First-principles data

formula; symmetry; method; distance to the next valence band [eV]
K₃La₂SmTe₆; C2/m; r2SCAN+rVV10; 0.00
LiScSeS; R3m; r2SCAN meta-GGA; 0.00